Cu2ThO4 (copper thorium oxide) (I4_1/a) / r2SCAN meta-GGA / E(lowest non-FM order) − E(FM): -14 meV per magnetic atom
Mn4Rh5As (P4/m) / r2SCAN meta-GGA / E(lowest non-FM order) − E(FM): 28 meV per magnetic atom
Sr3LaCrTc3O12 (P1) / r2SCAN+U / E(lowest non-FM order) − E(FM): -240 meV per magnetic atom
CrAsO4 (I4_1md) / r2SCAN+U / E(lowest non-FM order) − E(FM): -12.4 meV per magnetic atom
Li5Fe3Ga2O10 (Pm) / r2SCAN+U / E(lowest non-FM order) − E(FM): -231 meV per magnetic atom
MnRuSb (manganese ruthenium antimonide) (P4/nmm) / r2SCAN meta-GGA / E(lowest non-FM order) − E(FM): 39 meV per magnetic atom
PbCr2S4 (P2/m) / r2SCAN+rVV10 / E(lowest non-FM order) − E(FM): 6 meV per magnetic atom
CsFeSiO4 (P6_3) / DFT (PBE) / E(lowest non-FM order) − E(FM): -33 meV per magnetic atom